Compound & Symmetry & Method & Result \\
\hline
Ba2LaNbO6 & C2/m, monoclinic & SevenNet-l3i5 (machine-learned potential) & volume of the conventional unit cell 333.4 Å³; number of atoms in the cell 20; volume per atom 16.67 Å³ \\
GdIr2Ga2 & P4/nmm & r²SCAN & cell volume 181.0 Å³; number of formula units Z 2; volume per atom 18.10 Å³ \\